{"compound": "Bi4Mg3ZnZr4", "space_group": "I4mm, #107", "method": "GGA-PBEsol", "incompressibility [GPa]": 65}
{"compound": "CaLa2Mg3", "space_group": "P4/mmm", "method": "r²SCAN", "shear elastic modulus [GPa]": 17.3, "Young's modulus [GPa]": 43.8, "Poisson coefficient": 0.26, "density ρ [g/cc]": 3.42, "bulk modulus (K) [GPa]": 30.7, "universal anisotropy factor A_U": 3.5}